1. stannite Cu2HgSiTe4 (I-42m): r2SCAN+rVV10 shifted to the HSE06 gap ordinary refractive index at 589 nm 4.13, refractive index for 589 nm light polarised parallel to the c-axis 4.26
2. MnGeTeO6 (P-31c): r2SCAN+U shifted to the HSE06 gap ordinary refractive index at 589 nm 1.97, refractive index for 589 nm light polarised parallel to the c-axis 1.90
3. C14H18N6 (P-1): r2SCAN+rVV10 shifted to the HSE06 gap refractive index at 589 nm in a direction 57° from the a axis 1.63, refractive index at 589 nm in a direction 35° from the a axis 1.65, refractive index at 589 nm for light polarized at 37° to b 1.99
4. Cd₃MgRbSb₃ (Pmm2): r2SCAN+rVV10 shifted to the HSE06 gap n (E ∥ a, λ = 589 nm) 4.61, refractive index for 589 nm light polarised parallel to the b-axis 4.42, refractive index for 589 nm light polarised parallel to the c-axis 4.54
5. C₁₈H₂₀Br₂N₄O₆ (P1̄): r2SCAN+rVV10 shifted to the HSE06 gap refractive index at 589 nm in a direction 53° from the a axis 1.51, refractive index at 589 nm in a direction 37° from the a axis 1.81, refractive index at 589 nm for light polarized at 24° to b 2.01
6. yavapaiite-type BaSnP₂O₈: r2SCAN shifted to the HSE06 gap refractive index n for 589 nm light polarised nearly normal to the b–c plane 1.65, refractive index for 589 nm light polarised parallel to the b-axis 1.65, n(589 nm) at 6° from c 1.69
7. C₂₈H₂₀N₄O₁₀ (P1̄): r2SCAN+rVV10 shifted to the HSE06 gap refractive index at 589 nm in a direction 42° from the a axis 1.52, n(589 nm) at 20° from c 2.16, refractive index at 589 nm for light polarized at 21° to b 2.88
8. Sr3Cu2Fe2O5S2 (I4/mmm): r2SCAN shifted to the HSE06 gap ordinary refractive index at 589 nm 2.50, refractive index for 589 nm light polarised parallel to the c-axis 2.44
9. SmBS₃ (Pna2₁): r2SCAN shifted to the HSE06 gap n (E ∥ a, λ = 589 nm) 2.53, refractive index for 589 nm light polarised parallel to the b-axis 2.65, refractive index for 589 nm light polarised parallel to the c-axis 2.63
10. PuSc₃Na₃S₈ (R3̄m): r2SCAN shifted to the HSE06 gap ordinary refractive index at 589 nm 2.72, refractive index for 589 nm light polarised parallel to the c-axis 2.26
11. PdSr₂F₆ (Cmce): r2SCAN shifted to the HSE06 gap n (E ∥ a, λ = 589 nm) 1.58, refractive index for 589 nm light polarised parallel to the b-axis 1.54, refractive index for 589 nm light polarised parallel to the c-axis 1.54
12. Bi₂Sr₂O₂Te₃ (C2/m): r2SCAN+rVV10 shifted to the HSE06 gap n(589 nm) at 5° from c 2.80, refractive index for 589 nm light polarised parallel to the b-axis 6.12, refractive index n for 589 nm light polarised nearly normal to the b–c plane 6.21